Crystal & Space group & Case & Theory & Result & measured \\
\hline
CaO2Sr & P63/mmc, no. 194 & - & DFT (r2SCAN) & density ρ 4.34 g/cc; energy relative to the most stable decomposition products 58 meV atom⁻¹; atomisation energy per atom 5.42 eV/atom & - \\
BaMg2Sb2 & P-3m1 & at 1.5 GPa & HSE06@PBE & calculated smallest direct gap 2.215 eV & - \\
Ni2O4Rb & R-3m, no. 166 & - & r²SCAN+U & density ρ 4.80 g/cc; energy relative to the most stable decomposition products 43 meV atom⁻¹ & - \\
Al3LuNi2 & P6/mmm, no. 191 & - & DFT-PBE & formation energy per atom -0.64 eV/atom & - \\
defect chalcopyrite HgIn2Te4 & - & - & r²SCAN+rVV10 & density ρ 6.35 g/cc; atomisation energy per atom 2.67 eV/atom & density = 6.3 g/cm³ (defect chalcopyrite (uncertain)) \\
CaGe2Sc & Pmmn, no. 59 & - & DFT (r2SCAN) & density ρ 4.43 g/cc; energy relative to the most stable decomposition products 51 meV atom⁻¹; atomisation energy per atom 4.24 eV/atom; density of states at the Fermi level 0.43 per eV per atom & - \\
AlCoO5Sr2 & Cc, no. 9 & - & DFT (r2SCAN) & net spin moment 0.00 μB/atom & - \\
AsBiSnTe & R-3m, no. 166 & - & r²SCAN+rVV10 & net spin moment 0.00 μB/atom & - \\